First-principles data

DFT (r2SCAN) run on Pd4P (I41/a), (110) surface, 3.6 Å film finished: γ_surf = 1.33 J/m²
DFT (r2SCAN) run on MgRh3In3 (R-3m, no. 166) finished: bulk elastic modulus = 132 GPa
hybrid DFT (HSE06) run on CdTe (P42/mnm, no. 136), sheared by +3.38% between the [001] and [110] axes finished: calculated energy gap = 1.59 eV [observed: unstrained CdTe (F-43m): band gap = 1.45 eV (298 K)]
DFT (r2SCAN) run on YHf3N4 (Cmmm) finished: net magnetization = 0.00 Bohr magnetons per atom